Calculated properties

Formula & Symmetry & Case & Theory & Remark & Result \\
\hline
In2PdNi & P4/mmm & +4.5% shear strain between [001] and [100] & PET-OMat-S (machine-learned potential) & - & frequency of the lowest Γ-point optical mode (negative values denote imaginary frequencies) 49.23 1/cm \\
FeRuTe4 & P2/m, No. 10 & neutral Ru-site vacancy (V_Ru), 24-atom cell, from the pure elements & WC & doubtful: it includes the strain energy of another functional's geometry & energy of formation 1.76 eV \\
m-hafnium(IV) oxide & - & $\mathrm{S_{O}}$–$\mathrm{Nb_{Hf}}$ complex & HSE06 & a level of Nb_Hf–S_O may be missing & metastable transition level (6+/5+) above E$_v$ 0.00 eV; metastable transition level (6+/5+) below E$_c$ 5.69 eV; metastable transition level (5+/4+) above E$_v$ 1.92 eV; metastable transition level (5+/4+) below E$_c$ 3.77 eV; metastable transition level (4+/3+) above E$_v$ 0.66 eV; metastable transition level (4+/3+) below E$_c$ 5.03 eV \\
RbGaAl$_2$Cl$_8$ (rubidium gallium aluminum chloride) & R$\bar{3}$, no. 148 & - & r2SCAN+rVV10 & - & volume per atom 27.8 A^3/atom \\
Ge in Pd at 650 K & - & - & r²SCAN & - & intergranular segregation free energy -0.806 eV; grain boundary segregation energy for the lowest-energy site -1.181 eV; volume change per dissolved impurity atom -1.146 Å³ \\
GeHfO$_8$Sn$_2$ & Cmm2, no. 35 & - & PET-OMat-S (machine-learned potential) & - & frequency of the lowest Γ-point optical mode (negative values denote imaginary frequencies) 95.62 1/cm; orientation-averaged phonon thermal conductivity at room temperature 16.12 W/m·K; κ$_l$,avg (300 K, no isotope scattering) 16.45 W/m·K \\
titanite-type CaGe$_2$O$_5$ & C2/c, no. 15 & point defect $\mathrm{V_{Ca}}$ & HSE06 & - & double donor level (2+/+) above E$_v$ 0.23 eV; double donor level (2+/+) below E$_c$ 4.40 eV; double acceptor level (-/2-) above E$_v$ 1.59 eV; double acceptor level (-/2-) below E$_c$ 3.04 eV \\
ordered GeSe$_{0.5}$S$_{0.5}$ & Pmc2$_1$, no. 26 & point defect $\mathrm{F_{Se}}$ & r2SCAN+rVV10 with HSE06 band edges & - & zero-phonon line (ZPL) for hole capture at q = -1 0.88 eV; lattice reorganization energy λ (h⁺ capture, initial q = -1) 0.30 eV; mean phonon energy ħω for hole capture at q = -1 16 meV; lower bound on the HR factor for hole capture at charge -1 18.6; crossing-point barrier for nonradiative multiphonon hole capture by the center in charge state -1 0.29 eV; emission peak energy for radiative hole capture in charge state -1 0.58 eV \\